Computed values

Compound  Space group  Theory  Result
Sc32AlSb31  Im-3m  r²SCAN  cell volume V 3028 Å³; number of formula units Z 2
orthorhombic Ce4Se3O4  Amm2  MACE-MPA-0 (machine-learned potential)  cell volume V (22 atoms) 425.8 Å³
NaCd2ScCl8  P2/m  r2SCAN+rVV10  unit-cell volume (Z = 1) 289.6 Å³
cubic Na3PS4  P-43m  r2SCAN+rVV10  volume of the conventional unit cell (Z = 1) 307.8 Å³
Hg24Pb17Se11  Cm  r²SCAN  conventional cell volume 2971 Å³; number of atoms in the cell 104
Pd  -  PBEsol  volume of the unit cell 58.27 Å³; number of atoms in the cell 4
hcp Cu  P6_3/mmc  PBEsol  unit cell volume 22.72 Å³; number of atoms in the cell 2
rhombohedral Al4C3  R-3m  PET-MAD-S 1.6 (machine-learned potential)  unit-cell volume (hexagonal axes, 21 atoms) 242.1 Å³; volume per atom 11.53 Å³
Fe5PtPdNi3  Amm2  PBEsol  unit cell volume (Z = 2) 236.6 Å³; volume per atom 11.83 Å³
trigonal BaTbNpO6  P-31c  r²SCAN  cell volume 320.2 Å³; number of atoms in the cell 18; volume per atom 17.79 Å³
tetragonal AgReO4  I4_1/a  r²SCAN  unit cell volume 333.6 Å³; number of formula units Z 4
triclinic Ba4Ca2NdAgHf8O24  P1  r²SCAN  cell volume 551.2 Å³; number of atoms in the cell 40; volume per atom 13.78 Å³
AlN  -  PBE  volume of the conventional unit cell 42.69 Å³; number of atoms in the cell 4
Sc3Cu3SeS5  P31m  r²SCAN  volume of the unit cell (12 atoms) 223.3 Å³; volume per atom 18.61 Å³
VSnSSe3  P3m1  rev-vdW-DF2  unit cell volume 135.0 Å³; number of formula units Z 1; volume per atom 22.50 Å³
trigonal InSc2N3  P-3m1  PBE  volume of the conventional unit cell 71.85 Å³; number of atoms in the cell 6